First-principles data

r2SCAN+D4 run on NO3Br (P21/m) finished: unit cell volume (10 atoms) = 169.9 Å³
DFT (r2SCAN) run on Ti4Si2N7 (R-3m) finished: unit cell volume (hexagonal axes) = 390.4 Å³, number of atoms in the cell = 39